DFT results

Formula	Symmetry	System	Functional	Density of states within about 0.2 eV of the Fermi level [states/eV per atom]
ZrNbO₄ (zirconium niobium oxide)	I4₁md	(110) facet, 4.8 Å film	GGA-PBEsol	0.320